Compound	Symmetry	Functional	Remark	Result
F<sub>2</sub>NiS<sub>2</sub>	C2/m	rev-vdW-DF2	another spin order may be lower	total magnetic moment 1.74 μB per formula unit
fct iron platinum	-	DFT (PBEsol)	in its own antiferromagnetic order	net moment 0.00 μB/formula unit